Simulation summary

compound  symmetry  theory  F 2p PDOS per atom integrated over occupied states  centre of gravity of the occupied F 2p states with respect to the top of the valence band [eV]
Tl2SiF6  Fm-3m  r²SCAN  5.6  -2.96